TiLa4O4Se4 in C2/m, valence-band holes; HSE06 + SOC; S at carrier concentration 1e+18 cm⁻³ and T = 300 K 617 μV K⁻¹; S at carrier concentration 1e+19 cm⁻³ and T = 300 K 420 μV K⁻¹; S at carrier concentration 1e+20 cm⁻³ and T = 300 K 235 μV K⁻¹; S at carrier concentration 1e+21 cm⁻³ and T = 300 K 69 μV K⁻¹
calcite-type AlBO3, electron transport; r2SCAN + SOC; S at carrier concentration 1e+18 cm⁻³ and T = 300 K -552 μV K⁻¹; S at carrier concentration 1e+19 cm⁻³ and T = 300 K -355 μV K⁻¹; S at carrier concentration 1e+20 cm⁻³ and T = 300 K -170 μV K⁻¹; S at carrier concentration 1e+21 cm⁻³ and T = 300 K -47 μV K⁻¹
paracelsian (Al2BaSi2O8), electron transport; r2SCAN + SOC; S at carrier concentration 1e+18 cm⁻³ and T = 300 K -398 μV K⁻¹; S at carrier concentration 1e+19 cm⁻³ and T = 300 K -208 μV K⁻¹; S at carrier concentration 1e+20 cm⁻³ and T = 300 K -65 μV K⁻¹
kilchoanite (Ca3Si2O7), valence-band holes; HSE06 + SOC (remark: The holes are so heavy that they may hop rather than move in bands, which the calculation assumes); S at carrier concentration 1e+18 cm⁻³ and T = 300 K 736 μV K⁻¹; S at carrier concentration 1e+19 cm⁻³ and T = 300 K 538 μV K⁻¹; S at carrier concentration 1e+20 cm⁻³ and T = 300 K 340 μV K⁻¹; S at carrier concentration 1e+21 cm⁻³ and T = 300 K 150 μV K⁻¹
Ag3SeO3F3 in R3, valence-band holes; r2SCAN + SOC (remark: The undoped crystal's own electrons and holes change the coefficient by 10 μV/K or more up to 10²¹ per cm³ at 300 K, up to 10²¹ at 600 K and up to 10²¹ at 900 K, and the second set's often at heavier doping and lower temperature too. Those values, of which some even have their sign reversed, hang on the overlap, and on giving electrons and holes the same relaxation time. r2SCAN can close a real gap. HSE06 gives these bands a gap of 0.95 eV; The holes are so heavy that they may hop rather than move in bands, which the calculation assumes); S at carrier concentration 1e+18 cm⁻³ and T = 300 K -32 μV K⁻¹; S at carrier concentration 1e+19 cm⁻³ and T = 300 K -29 μV K⁻¹; S at carrier concentration 1e+20 cm⁻³ and T = 300 K -6 μV K⁻¹; S at carrier concentration 1e+21 cm⁻³ and T = 300 K 94 μV K⁻¹
PNF2 in Cmc2_1, electron transport; HSE06 + SOC; S at carrier concentration 1e+18 cm⁻³ and T = 300 K -421 μV K⁻¹; S at carrier concentration 1e+19 cm⁻³ and T = 300 K -230 μV K⁻¹; S at carrier concentration 1e+20 cm⁻³ and T = 300 K -87 μV K⁻¹; S at carrier concentration 1e+21 cm⁻³ and T = 300 K -85 μV K⁻¹
ZnSr2N2 in I4/mmm, valence-band holes; HSE06 + SOC; S at carrier concentration 1e+18 cm⁻³ and T = 300 K 600 μV K⁻¹; S at carrier concentration 1e+19 cm⁻³ and T = 300 K 403 μV K⁻¹; S at carrier concentration 1e+20 cm⁻³ and T = 300 K 218 μV K⁻¹; S at carrier concentration 1e+21 cm⁻³ and T = 300 K 70 μV K⁻¹
Ta6Sr3Si4O26 in P-62m, valence-band holes; HSE06 + SOC (remark: The holes are so heavy that they may hop rather than move in bands, which the calculation assumes); S at carrier concentration 1e+18 cm⁻³ and T = 300 K 788 μV K⁻¹; S at carrier concentration 1e+19 cm⁻³ and T = 300 K 589 μV K⁻¹; S at carrier concentration 1e+20 cm⁻³ and T = 300 K 390 μV K⁻¹; S at carrier concentration 1e+21 cm⁻³ and T = 300 K 184 μV K⁻¹